Computed values

Q: What does r2SCAN give for Ta₆CrRu₃ [P2₁/m, #11]?
A: The unscreened plasma frequency is 3.21 eV, the r.m.s. Fermi speed is 4.42 ×10⁵ m/s, the bulk resistivity × electron mean free path is 23.1 ×10⁻¹⁶ Ω m², the minimum plasma energy ħω_p is 3.00 eV, the ħω_p (max) is 3.38 eV and the product of bulk resistivity and mean free path (ρ0λ) along the optimal axis is 21.1 ×10⁻¹⁶ Ω m².